At the DFT-r2SCAN level, rhombohedral Ac1 K2 Np3 O12 [R-3m, no. 166] shows a nearest neighbours (Np–O) of 1.85 Å, a nearest neighbours (K–O) of 2.68 Å and a nearest neighbours (Ac–O) of 2.80 Å.
According to DFT-r2SCAN, orthorhombic Al5 Mg1 Rh6 [Immm, no. 71] has a nearest neighbours (Rh–Al) of 2.57 Å and a nearest neighbours (Mg–Rh) of 2.62 Å.
According to DFT-r2SCAN, Cs2FeCr(CN)6 [Fm-3m] has a nearest neighbours (C–N) of 1.17 Å, a nearest neighbours (Fe–C) of 1.89 Å, a nearest neighbours (Cr–N) of 2.01 Å and a nearest neighbours (Cs–N) of 3.62 Å.
At the r²SCAN+rVV10 level, CsLa2AgS4 [Cmcm] shows a nearest neighbours (Ag–S) of 2.53 Å, a nearest neighbours (La–S) of 2.87 Å and a nearest neighbours (Cs–S) of 3.38 Å.
At the DFT-r2SCAN level, burpalite (Na<sub>2</sub>CaZrSi<sub>2</sub>O<sub>7</sub>F<sub>2</sub>) shows a nearest neighbours (Si–O) of 1.59 Å, a nearest neighbours (Zr–O) of 2.07 Å, a nearest neighbours (Zr–F) of 2.10 Å, a nearest neighbours (Ca–F) of 2.17 Å and a nearest neighbours (Na–F) of 2.20 Å.
According to r²SCAN+rVV10, monoclinic K3 Pr1 Te6 Y2 [C2/m, no. 12] has a nearest neighbours (Y–Te) of 3.10 Å, a nearest neighbours (Pr–Te) of 3.19 Å and a nearest neighbours (K–Te) of 3.44 Å.
At the r²SCAN+rVV10 level, monoclinic Mn2 Na2 Te6 V1 [C2/m, no. 12] shows a nearest neighbours (Mn–Te) of 2.75 Å, a nearest neighbours (V–Te) of 2.75 Å and a nearest neighbours (Na–Te) of 3.15 Å.
At the r²SCAN+U level, KMnO2 [P21/m] shows a nearest neighbours (Mn–O) of 1.91 Å and a nearest neighbours (K–O) of 2.62 Å.
According to DFT-r2SCAN, rhombohedral Ce1 P2 Pu1 [R-3m, no. 166] has a nearest neighbours (Pu–P) of 2.88 Å and a nearest neighbours (Ce–P) of 2.92 Å.
According to r²SCAN+rVV10, tetragonal Pb1 Sr4 Te5 [I4/mmm, no. 139] has a nearest neighbours (Pb–Te) of 3.29 Å and a nearest neighbours (Sr–Te) of 3.30 Å.
At the DFT-r2SCAN level, orthorhombic P3 V2 W1 [Pmc2<sub>1</sub>, no. 26] shows a nearest neighbours (V–P) of 2.31 Å and a nearest neighbours (W–P) of 2.47 Å.
At the DFT-r2SCAN level, Pr2TiO5 [Pnma] shows a nearest neighbours (Ti–O) of 1.77 Å and a nearest neighbours (Pr–O) of 2.39 Å.